half-Heusler BiRhZr by DFT (r2SCAN) => one-dimensional r.m.s. amplitude of vibration of zirconium atoms at 0 K 0.035 Å, one-dimensional r.m.s. amplitude of vibration of rhodium atoms at 0 K 0.034 Å, one-dimensional r.m.s. amplitude of vibration of bismuth atoms at 0 K 0.029 Å
strontium calcium phosphide Sr2CaP2 (space group Cmc2_1) by r²SCAN+rVV10 => one-dimensional r.m.s. amplitude of vibration of strontium atoms at 0 K 0.047 Å, one-dimensional r.m.s. amplitude of vibration of calcium atoms at 0 K 0.051 Å, one-dimensional r.m.s. amplitude of vibration of phosphorus atoms at 0 K 0.056 Å
RbOH (space group Cmc2_1) by DFT (r2SCAN) => one-dimensional r.m.s. amplitude of vibration of rubidium atoms at 0 K 0.053 Å, one-dimensional r.m.s. amplitude of vibration of oxygen atoms at 0 K 0.082 Å, one-dimensional r.m.s. amplitude of vibration of hydrogen atoms at 0 K 0.135 Å
geikielite (TiMgO3) by DFT (r2SCAN) => one-dimensional r.m.s. amplitude of vibration of magnesium atoms at 0 K 0.050 Å, one-dimensional r.m.s. amplitude of vibration of titanium atoms at 0 K 0.038 Å, one-dimensional r.m.s. amplitude of vibration of oxygen atoms at 0 K 0.053 Å
ZnAlCr4S8 (space group F-43m) by DFT (r2SCAN) => one-dimensional r.m.s. amplitude of vibration of zinc atoms at 0 K 0.045 Å, one-dimensional r.m.s. amplitude of vibration of aluminum atoms at 0 K 0.050 Å, one-dimensional r.m.s. amplitude of vibration of chromium atoms at 0 K 0.042 Å, one-dimensional r.m.s. amplitude of vibration of sulfur atoms at 0 K 0.048 Å
ordered W0.5Mo0.5 (space group Cmmm) by DFT (r2SCAN) => one-dimensional r.m.s. amplitude of vibration of tungsten atoms at 0 K 0.025 Å, one-dimensional r.m.s. amplitude of vibration of molybdenum atoms at 0 K 0.030 Å
FeP2O7 (space group P2_1/m) by r²SCAN+U => one-dimensional r.m.s. amplitude of vibration of iron atoms at 0 K 0.044 Å, one-dimensional r.m.s. amplitude of vibration of phosphorus atoms at 0 K 0.044 Å, one-dimensional r.m.s. amplitude of vibration of oxygen atoms at 0 K 0.066 Å
platinum tin selenide PtSnSe (space group Pca2_1) by DFT (r2SCAN) => one-dimensional r.m.s. amplitude of vibration of platinum atoms at 0 K 0.029 Å, one-dimensional r.m.s. amplitude of vibration of tin atoms at 0 K 0.034 Å, one-dimensional r.m.s. amplitude of vibration of selenium atoms at 0 K 0.037 Å
manganese scandium gallium sulfide MnScGaS4 (space group Pnma) by DFT (r2SCAN) => one-dimensional r.m.s. amplitude of vibration of manganese atoms at 0 K 0.053 Å, one-dimensional r.m.s. amplitude of vibration of scandium atoms at 0 K 0.048 Å, one-dimensional r.m.s. amplitude of vibration of gallium atoms at 0 K 0.044 Å, one-dimensional r.m.s. amplitude of vibration of sulfur atoms at 0 K 0.052 Å
A-type Pr2O3 (space group P-3m1) by DFT (r2SCAN) => one-dimensional r.m.s. amplitude of vibration of praseodymium atoms at 0 K 0.033 Å, one-dimensional r.m.s. amplitude of vibration of oxygen atoms at 0 K 0.059 Å
antifluorite K2Te by r²SCAN+rVV10 => one-dimensional r.m.s. amplitude of vibration of potassium atoms at 0 K 0.069 Å, one-dimensional r.m.s. amplitude of vibration of tellurium atoms at 0 K 0.048 Å
Mo2GaC MAX phase (space group P63/mmc) by DFT (r2SCAN) => one-dimensional r.m.s. amplitude of vibration of molybdenum atoms at 0 K 0.033 Å, one-dimensional r.m.s. amplitude of vibration of gallium atoms at 0 K 0.043 Å, one-dimensional r.m.s. amplitude of vibration of carbon atoms at 0 K 0.053 Å
indium chromium oxide InCrO3 (space group R-3) by r²SCAN+U => one-dimensional r.m.s. amplitude of vibration of indium atoms at 0 K 0.032 Å, one-dimensional r.m.s. amplitude of vibration of chromium atoms at 0 K 0.035 Å, one-dimensional r.m.s. amplitude of vibration of oxygen atoms at 0 K 0.052 Å
NiPtO4 (space group Cmmm) by r²SCAN+U => one-dimensional r.m.s. amplitude of vibration of nickel atoms at 0 K 0.036 Å, one-dimensional r.m.s. amplitude of vibration of platinum atoms at 0 K 0.024 Å, one-dimensional r.m.s. amplitude of vibration of oxygen atoms at 0 K 0.052 Å
magnesium manganese tungsten oxide MgMn2WO6 (space group P2_1/c) by r²SCAN+U => one-dimensional r.m.s. amplitude of vibration of magnesium atoms at 0 K 0.049 Å, one-dimensional r.m.s. amplitude of vibration of manganese atoms at 0 K 0.048 Å, one-dimensional r.m.s. amplitude of vibration of tungsten atoms at 0 K 0.028 Å, one-dimensional r.m.s. amplitude of vibration of oxygen atoms at 0 K 0.057 Å